| compound | symmetry | theory | result |
|---|---|---|---|
| ZrSi | Cmmm | r2SCAN | unit cell volume (Z = 2) 73.06 Å³ |
| Ag2BaSnSe4 | I222, #23 | r2SCAN | unit cell volume (Z = 2) 457.8 Å³ |
| K2PdHg2Cl8 | C2/m, #12 | PBEsol | conventional cell volume 686.7 Å³; number of formula units Z 2; volume per atom 26.41 Å³ |
| LiBa4CuC2O10 | I-42m, #121 | HSE06 | volume of the conventional unit cell 508.0 Å³; number of atoms in the cell 36 |
| BaEu4Sc | P4/mmm, #123 | PET-OMat-S (machine-learned potential) | volume of the conventional unit cell (6 atoms) 253.0 Å³; volume per atom 42.17 Å³ |
| Ag3NbTe2S2 | Cmm2, #35 | PBEsol | unit cell volume 452.4 Å³; number of atoms in the cell 16 |
| Cs2CdPbO4 | P2/m | PBEsol | unit cell volume (8 atoms) 141.0 Å³ |
| ordered Ge0.25Si0.75 | R3m, #160 | PET-OMat-S (machine-learned potential) | conventional cell volume (hexagonal axes) 253.6 Å³; number of atoms in the cell 12 |
| PtNi | Pmmn, #59 | r2SCAN | cell volume V 52.93 Å³; number of atoms in the cell 4 |
| TiRhP | F-43m, #216 | r2SCAN | volume of the conventional unit cell (Z = 4) 188.0 Å³ |
| fcc Au | - | PBE | cell volume V (4 atoms) 71.87 Å³ |
| SrMgIn2 | Fm-3m, #225 | r2SCAN | unit cell volume (16 atoms) 441.3 Å³; volume per atom 27.58 Å³ |
| MgCdZn2O4 | P3m1 | PBEsol | unit-cell volume 103.0 Å³; number of formula units Z 1; volume per atom 12.88 Å³ |
| SrAg4Ge3 | P4/mmm, #123 | r²SCAN+D3(BJ) | conventional cell volume (Z = 1) 162.4 Å³ |
| Cr2SbAsO6 | R3 | HSE06 | cell volume (hexagonal axes, Z = 3) 465.0 Å³ |
| NaCu2AmF8 | I422, #97 | r2SCAN | conventional cell volume 307.4 Å³; number of atoms in the cell 24 |
| cubic CsO4Cl | - | PBE | volume of the conventional unit cell 528.2 Å³; number of atoms in the cell 24 |
| CuAlSi2N4 | Pc, #7 | r²SCAN+rVV10 | unit cell volume (Z = 2) 157.4 Å³ |
| KNaAu2O4 | Pmmm, #47 | r²SCAN+rVV10 | unit cell volume 127.1 Å³; number of formula units Z 1 |
| Mg2Cd2Zn2Te5Se | C2, #5 | HSE06 | unit-cell volume 754.1 Å³; number of atoms in the cell 24 |
| rock-salt ZrN | - | rev-vdW-DF2 | cell volume (Z = 4) 96.03 Å³; volume per atom 12.00 Å³ |
| VRuPtPd | Pmmm, #47 | PET-MAD-S 1.6 (machine-learned potential) | unit-cell volume (4 atoms) 56.14 Å³ |
| Ta8V | I4/mmm, #139 | PBEsol | cell volume (Z = 2) 308.8 Å³ |
| 1T-TiTe2 | P-3m1 | PBEsol | volume of the unit cell (3 atoms) 76.18 Å³; volume per atom 25.39 Å³ |